- Sr2Pd3O8 [R-3m], at 600 K: r²SCAN percentage ratio of third-order to harmonic forces under classical thermal sampling 19, 4ph percentage of the scattering rate of heat-carrying modes 6, 100 × κ_C/(κ_P + κ_C) 5
- AlZr4N3 [P6_3/mmc], carbon at an interstitial site: r²SCAN binding energy E_b of one inserted C atom -0.71 eV, volume change on inserting one C atom 4.5 Å3, change in total cell magnetisation on addition of one carbon atom 0.00 μ_B
- Ti3Ni2Si3 [Cmcm]: r²SCAN (remark: metallic, and in good metals electrons carry most of the heat) ratio of bulk to shear moduli (K/G) 1.91, speed of longitudinal sound waves 7.51 km/s, S-wave velocity V_S 4.17 km/s, average sound speed v_avg 4.65 km/s, Debye temp. 581 K, minimum phonon thermal conductivity 1.6 W m-1 K-1
- Ti3Co2Cu3 [P-62m]: PBEsol lowest zone-centre optic mode frequency (negative when imaginary) 113.9 cm^-1
- PbNiF6 [R-3], (10-11) face, outermost layer half a layer of Ni, subsurface F: r²SCAN+U surface energy per unit area 0.70 J/m^2
- MnFe3P2 [Pmc2_1]: r²SCAN + SOC magnetic polarization J (spin only) 1.22 T
- Ca5TiN4F2 [Amm2]: r²SCAN (remark: without LO-TO splitting) top zone-centre optical mode 692 cm^-1
- LiVCoAl [F-43m], +2.4% biaxial strain in the (001) plane, other dimensions held: HSE06 mean nearest-neighbour distance 2.503 Å, shortest center-to-vertex distance in the Co coordination polyhedron 2.503 Å, largest Co–ligand distance in the first coordination shell 2.503 Å